Task: estimate the PBEsol+D3 result for Ga6N2As3Sb [P3m1, no. 156].
Answer: unit cell volume (12 atoms) 235.4 Å³ and volume per atom 19.62 Å³

Task: estimate the HSE06 result for Gd3GaO6 [Cmc21].
Answer: volume of the conventional unit cell 555.2 Å³ and number of atoms in the cell 40

Task: estimate the r²SCAN result for HfSc3Ga4Sb4 [I4mm, no. 107].
Answer: unit-cell volume (Z = 2) 526.2 Å³ and volume per atom 21.92 Å³

Q: What does PBE+D3(BJ) give for ZrMoS4 [P-6m2, no. 187]?
A: The cell volume is 115.6 Å³ and the number of formula units Z is 1.

Task: estimate the r²SCAN result for Cs4Cd2Se3S [Cm, no. 8].
Answer: unit cell volume 762.0 Å³ and number of formula units Z 2

Task: estimate the r²SCAN result for ZrMoN [P4/mmm, no. 123].
Answer: unit cell volume (9 atoms) 120.7 Å³ and volume per atom 13.41 Å³

Task: estimate the r²SCAN result for Mn2Fe2BSbAs [P4/m].
Answer: cell volume V 376.9 Å³ and number of atoms in the cell 28

Task: estimate the r²SCAN result for NiSi3P4 [I-42m, no. 121].
Answer: unit cell volume (16 atoms) 277.1 Å³